DFT results

r2SCAN predicts that Au6Ag5Cu (Immm) has a unit cell volume of 406.3 Å³ and a number of atoms in the cell of 24.

PBEsol gives PdPtAg2O4 (P2/m) a unit cell volume of 105.1 Å³ and a number of atoms in the cell of 8.

LDA predicts that AsS2 (R-3m) has a unit cell volume (hexagonal axes, 18 atoms) of 344.5 Å³.

rev-vdW-DF2 gives KIn3Br4 (Cmmm) a unit cell volume (Z = 2) of 581.3 Å³.

r²SCAN+rVV10 predicts that Cs2MgI4 (Ama2) has a unit cell volume (28 atoms) of 1363 Å³.

r2SCAN gives BaPd2Ga (Pmmn) a unit cell volume of 189.2 Å³ and a number of atoms in the cell of 8.

vdW-DF3-opt1 gives Ti2Si2WC5 (P3m1) a unit cell volume of 119.3 Å³ and a number of formula units Z of 1.

PBEsol predicts that Ti3AsO2 (P-3m1) has a unit cell volume of 69.88 Å³ and a number of formula units Z of 1.

r2SCAN predicts that LaZnGa (P63/mmc) has a unit cell volume (6 atoms) of 140.7 Å³ and a volume per atom of 23.45 Å³.

HSE06 gives RbVTe3 (C2221) a unit cell volume of 663.4 Å³ and a number of atoms in the cell of 20.

SevenNet-l3i5 (machine-learned potential) predicts that YSc2AlN4 (Cm) has a unit cell volume of 189.5 Å³ and a number of formula units Z of 2.

r2SCAN gives Cs2RbMg3H9 (R-3m) a unit cell volume (hexagonal axes, 45 atoms) of 725.8 Å³ and a volume per atom of 16.13 Å³.

r2SCAN gives ZrPd6Zn (P4/mmm) a unit cell volume of 122.6 Å³, a number of atoms in the cell of 8 and a volume per atom of 15.32 Å³.

r2SCAN predicts that Mn7Ge3 (I4/mmm) has a unit cell volume (Z = 2) of 279.8 Å³.

LDA gives Ti2Pt2In (P4/mbm) a unit cell volume (Z = 2) of 163.4 Å³.

r2SCAN predicts that spinel ZnSc2S4 has a unit cell volume (56 atoms) of 1158 Å³.

SevenNet-0 (machine-learned potential) predicts that Ni5Cu (P4/mmm) has a unit cell volume of 65.85 Å³ and a number of atoms in the cell of 6.

r2SCAN gives Cs4LiInSn3 (Cc) a unit cell volume of 1605 Å³ and a number of atoms in the cell of 36.

PBE gives Ga3Al3As5Sb (P3m1) a unit cell volume (12 atoms) of 296.8 Å³.

PBEsol gives IrPt2NiAl4 (Pmm2) a unit cell volume (Z = 1) of 108.1 Å³.

r²SCAN+rVV10 gives Bi2GaSnTe6 (R-3m) a unit cell volume (hexagonal axes, Z = 3) of 933.6 Å³.

LAK gives HgIn2Se4 (I-4) a unit cell volume (14 atoms) of 435.3 Å³.

PBEsol gives Sn2SeSO10 (C2) a unit cell volume of 387.4 Å³ and a number of atoms in the cell of 28.

vdW-DF2 gives SrLaNi4 (F-43m) a unit cell volume of 444.5 Å³ and a number of atoms in the cell of 24.